Task: estimate the DFT (PBEsol) result for Cu3Au-type ZnPt3.
Answer: unit cell volume (4 atoms) 58.21 Å³

Task: estimate the r2SCAN+SOC result for ZnSc2Hf3 (P4/mmm, tetragonal).
Answer: unit cell volume 127.9 Å³, number of atoms in the cell 6 and volume per atom 21.32 Å³

Q: What does GFN1-xTB (tight binding) give for SnGe7Si4 (P1)?
A: The unit cell volume (12 atoms) is 287.4 Å³.

Task: estimate the r2SCAN meta-GGA result for Ca2NF (R-3m, rhombohedral).
Answer: unit cell volume (hexagonal axes, Z = 3) 183.5 Å³ and volume per atom 15.29 Å³

Q: What does HSE06 hybrid DFT give for Nb2KCsO6 (R3m, rhombohedral)?
A: The unit cell volume (hexagonal axes) is 422.6 Å³ and the number of atoms in the cell is 30.

Task: estimate the rev-vdW-DF2 result for AlSrGe (P-6m2, hexagonal).
Answer: unit cell volume (3 atoms) 76.88 Å³

Task: estimate the MACE-MPA-0 (machine-learned potential) result for SrSbO3 (C2/m, monoclinic).
Answer: unit cell volume 296.9 Å³, number of atoms in the cell 20 and volume per atom 14.85 Å³

Task: estimate the r2SCAN+rVV10 result for ScAsTe3 (Pnma, orthorhombic).
Answer: unit cell volume 617.2 Å³ and number of atoms in the cell 20

Q: What does r2SCAN meta-GGA give for AlZn2Ca2 (Immm, orthorhombic)?
A: The unit cell volume (Z = 2) is 228.3 Å³.

Q: What does PET-MAD-S 1.6 (machine-learned potential) give for CuS (P63mc, hexagonal)?
A: The unit cell volume (Z = 2) is 69.05 Å³ and the volume per atom is 17.26 Å³.

Q: What does r2SCAN+U give for Ti5Cr4Si3O20 (P1, triclinic)?
A: The unit cell volume (32 atoms) is 342.7 Å³.

Task: estimate the DFT (PBEsol) result for W4NbSc (F-43m, cubic).
Answer: unit cell volume (Z = 4) 419.7 Å³

Task: estimate the DFT (PBE) result for CeCo2GeSi (I4mm).
Answer: unit cell volume (10 atoms) 158.9 Å³

Q: What does r2SCAN meta-GGA give for AuTi3S6 (R-3)?
A: The unit cell volume (hexagonal axes, Z = 3) is 573.9 Å³.

Q: What does GFN1-xTB (tight binding) give for V3HfN4 (P4/mmm, tetragonal)?
A: The unit cell volume is 69.75 Å³, the number of formula units Z is 1 and the volume per atom is 8.718 Å³.

Task: estimate the PET-OMat-S+D3(BJ) (machine-learned potential) result for kesterite-type SnZnCu2S4.
Answer: unit cell volume (Z = 2) 312.4 Å³